| Crystal | Space group | Case | Functional | Result |
|---|---|---|---|---|
| Y3Mg4Cu2 | C2/m | - | r²SCAN | E_hull 98 meV per atom; crystal binding energy relative to isolated atoms 3.07 eV atom⁻¹; Fermi-level density of states 0.61 per eV per atom; bare Sommerfeld coefficient 12.87 mJ/(mol K²); density ρ 3.81 g cm⁻³ |
| Y2Cu2In3 | C2/m | - | r²SCAN | E_hull 64 meV per atom; crystal binding energy relative to isolated atoms 3.74 eV atom⁻¹; Fermi-level density of states 0.35 per eV per atom; bare Sommerfeld coefficient 5.88 mJ/(mol K²); density ρ 7.21 g cm⁻³ |
| YTi2As3 | I4/mmm | on the lattice of YSc2As3 | PBEsol+DMFT | electronic specific heat coefficient Cel/T 19.104 mJ/(mol K²) |
| Th3Pd2Ge4 | C2/m | - | ab initio molecular dynamics (r2SCAN, at a learned potential's melting point) | enthalpy of fusion from ab initio molecular dynamics 268.2 kJ/mol; solid-to-liquid volumetric change at the melting point 5.8 %; V_solid at the calculated melting point Tm (ab initio MD) 23.50 A^3/atom; mass density of the liquid phase from first-principles molecular dynamics at the computed melting point 8.90 g cm⁻³; liquid-phase diffusion constant ⟨D⟩ averaged over all atoms at the computed melting point, from DFT-MD 1.6 10⁻⁵ cm²/s; electronic density of states at the Fermi energy, N(EF), in the molten state at the predicted melting temperature (ab initio MD) 0.61 per eV and atom |
| VS2 | R-3m | -1.6% biaxial strain in the (0001) plane | PBEsol+DMFT | electronic specific heat coefficient Cel/T 7.095 mJ/(mol K²) |
| VW | Cmmm | - | r²SCAN | E_hull 14 meV per atom; crystal binding energy relative to isolated atoms 6.39 eV atom⁻¹; Fermi-level density of states 0.94 per eV per atom; bare Sommerfeld coefficient 4.42 mJ/(mol K²); density ρ 13.36 g cm⁻³; ΔEf with SOC -0.060 eV atom⁻¹ |
| Cs2CuNbSe4 | Fddd | - | r2SCAN+rVV10 | entropy of lattice vibrations at 50 K 75.2 J/(mol K); entropy of lattice vibrations at 100 K 162.4 J/(mol K); entropy of lattice vibrations at 200 K 278.4 J/(mol K); entropy of lattice vibrations at 298 K 352.8 J/(mol K); entropy of lattice vibrations at 600 K 489.6 J/(mol K); entropy of lattice vibrations at 1000 K 590.4 J/(mol K) |
| ScP3O9 | Cc | - | r²SCAN | entropy of lattice vibrations at 50 K 16 J/(mol K); entropy of lattice vibrations at 100 K 52 J/(mol K); entropy of lattice vibrations at 200 K 131 J/(mol K); entropy of lattice vibrations at 298 K 202 J/(mol K); entropy of lattice vibrations at 600 K 369 J/(mol K); entropy of lattice vibrations at 1000 K 517 J/(mol K) |
| Ti3NbFe | C2/m | - | r²SCAN | E_hull 92 meV per atom; crystal binding energy relative to isolated atoms 5.03 eV atom⁻¹; Fermi-level density of states 0.76 per eV per atom; bare Sommerfeld coefficient 8.95 mJ/(mol K²); density ρ 6.05 g cm⁻³ |
| CaPdF6 | P-31c | - | r²SCAN | entropy of lattice vibrations at 50 K 20.8 J/(mol K); entropy of lattice vibrations at 100 K 60.8 J/(mol K); entropy of lattice vibrations at 200 K 136.8 J/(mol K); entropy of lattice vibrations at 298 K 197.6 J/(mol K); entropy of lattice vibrations at 600 K 321.6 J/(mol K); entropy of lattice vibrations at 1000 K 420.0 J/(mol K) |
| LaMnAl4 | Cmcm | - | r²SCAN | E_hull 104 meV per atom; crystal binding energy relative to isolated atoms 3.91 eV atom⁻¹; Fermi-level density of states 0.48 per eV per atom; bare Sommerfeld coefficient 6.84 mJ/(mol K²); density ρ 4.28 g cm⁻³ |
| SnV3O8 | P1 | - | r2SCAN+U | heat capacity at 50 K and constant volume 16 J/(mol K); heat capacity at 100 K and constant volume 66 J/(mol K); heat capacity at 200 K and constant volume 163 J/(mol K); heat capacity at 298 K and constant volume 218 J/(mol K); heat capacity at 600 K and constant volume 274 J/(mol K); heat capacity at 1000 K and constant volume 289 J/(mol K) |
| CeNi2Sb2 | P4/nmm | - | r²SCAN | E_hull 0.0 meV per atom; crystal binding energy relative to isolated atoms 4.37 eV atom⁻¹; Fermi-level density of states 0.49 per eV per atom; bare Sommerfeld coefficient 5.80 mJ/(mol K²); density ρ 8.37 g cm⁻³; ΔEf with SOC -0.691 eV atom⁻¹ |
| Na3YPa2Se6 | C2/m | - | r2SCAN+rVV10 | E_hull 40 meV per atom; crystal binding energy relative to isolated atoms 4.78 eV atom⁻¹; Fermi-level density of states 0.17 per eV per atom; bare Sommerfeld coefficient 4.7 mJ/(mol K²); density ρ 5.91 g cm⁻³; ΔEf with SOC -1.638 eV atom⁻¹ |
| Y10Si3Sb3 | P-62m | - | r²SCAN | E_hull 33 meV per atom; crystal binding energy relative to isolated atoms 4.85 eV atom⁻¹; Fermi-level density of states 0.62 per eV per atom; bare Sommerfeld coefficient 23.2 mJ/(mol K²); density ρ 5.30 g cm⁻³; ΔEf with SOC -0.924 eV atom⁻¹ |
| CoPtCuAl3 | Pmm2 | - | PBEsol+DMFT | electronic specific heat coefficient Cel/T 82.92 mJ/(mol K²) |